{"compound": "Nb3GaC", "space_group": "Cmcm", "method": "DFT-r2SCAN", "magnetic moment per formula unit [μB]": 0.00}
{"compound": "MnBe5", "space_group": "P-3m1", "method": "DFT-r2SCAN", "total magnetic moment [μB per formula unit]": 0.00}
{"compound": "Mg3CuAl3Si2", "space_group": "P-62m", "method": "DFT-r2SCAN", "net moment [μB/formula unit]": 0.00}
{"compound": "V2Fe4Ni5Pt", "space_group": "I4mm", "method": "DFT-PBEsol", "remark": "another spin order may be lower", "net magnetic moment [μB per formula unit]": 12.4}
{"compound": "Lu3In", "space_group": "Pm-3m", "method": "DFT-r2SCAN", "magnetic moment [μB/formula unit]": 0.00}
{"compound": "Ho2ZnTiO6", "space_group": "P21/c", "method": "DFT-PBEsol", "remark": "4f moments left out", "magnetic moment [μB per formula unit]": 0.00}
{"compound": "PdHg2", "space_group": "P4/mmm", "method": "r2SCAN+rVV10", "total spin moment per formula unit [μB]": 0.00}
{"compound": "CsGdCdSe3", "space_group": "Cmcm", "method": "r2SCANh", "remark": "in its own antiferromagnetic order", "net moment [μB/formula unit]": 0.00}
{"compound": "UAuP", "space_group": "P63/mmc", "method": "DFT-PBE", "total magnetic moment per formula unit [μB]": 0.00}
{"compound": "Ti2VIr", "space_group": "P42/mmc", "method": "DFT-r2SCAN", "total magnetic moment per formula unit [μB]": 0.00}
{"compound": "Hf3Zr3OsBi2", "space_group": "P-62m", "method": "DFT-r2SCAN", "net magnetic moment [μB/formula unit]": 0.00}
{"compound": "ZrRe2", "space_group": "P63/mmc", "method": "DFT-r2SCAN", "net magnetic moment [μB per formula unit]": 0.00}
{"compound": "AgMgInTe3", "space_group": "Cm", "method": "r2SCAN+rVV10", "total spin moment [μB/formula unit]": 0.00}
{"compound": "Co3CuO", "space_group": "Pm-3m", "method": "DFT-r2SCAN", "remark": "another spin order may be lower", "total magnetic moment [μB/formula unit]": 4.28}
{"compound": "Sr3ZnSn2", "space_group": "Pnma", "method": "DFT-r2SCAN", "total spin moment [μB/formula unit]": 0.00}
{"compound": "KNa2GdI6", "space_group": "C2", "method": "r2SCAN+rVV10", "remark": "the magnetic order is undecided", "net moment per formula unit [μB]": 7.0}
{"compound": "rubidium iodate", "space_group": "R3m", "method": "DFT-r2SCAN", "magnetic moment [μB/formula unit]": 0.00}
{"compound": "Nb2Ni11Ga7", "space_group": "P-3m1", "method": "DFT-r2SCAN", "total spin moment [μB/formula unit]": 0.00}
{"compound": "Ag2In2SeS3", "space_group": "C2", "method": "DFT-r2SCAN", "magnetic moment [μB/formula unit]": 0.00}
{"compound": "CsCl-type LuPd", "method": "r2SCAN+D3", "net magnetic moment [μB/formula unit]": 0.00}
{"compound": "BaCuSi2O6", "space_group": "I4/mmm", "method": "DFT-r2SCAN", "net moment [μB/formula unit]": 0.00}
{"compound": "CoAlO3", "space_group": "R3c", "method": "PBE0", "net moment [μB/formula unit]": 0.00}
{"compound": "LiAlGeSe4", "space_group": "I-4", "method": "r2SCAN+rVV10", "net moment [μB/formula unit]": 0.00}
{"compound": "ferrous oxide", "space_group": "I41/a", "method": "r2SCAN+U", "total magnetic moment [μB/formula unit]": 0.00}
{"compound": "ZrTiPd", "space_group": "P4/nmm", "method": "r2SCAN+rVV10", "magnetic moment [μB per formula unit]": 0.00}
{"compound": "Ge3Si2O10", "space_group": "P-6", "method": "DFT-PBE", "total magnetic moment [μB per formula unit]": 0.00}
{"compound": "Ca2Mn3O8", "space_group": "R-3m", "method": "DFT-r2SCAN", "remark": "the magnetic order is undecided", "magnetic moment [μB/formula unit]": 9.00}
{"compound": "CeV2Si2N", "space_group": "P4/mmm", "method": "DFT-PBE", "total spin moment per formula unit [μB]": 0.00}
{"compound": "LaFe3(BO3)4", "space_group": "R32", "method": "r2SCAN+U", "total magnetic moment [μB per formula unit]": 0.00}
{"compound": "Ni2Pd", "space_group": "Fd-3m", "method": "DFT-r2SCAN", "net magnetic moment [μB per formula unit]": 1.6}
{"compound": "BaCa4Te5", "space_group": "R-3m", "method": "r2SCAN+rVV10", "total magnetic moment [μB/formula unit]": 0.00}
{"compound": "chromium difluoride", "space_group": "P21/c", "method": "r2SCANh", "net magnetic moment [μB per formula unit]": 0.00}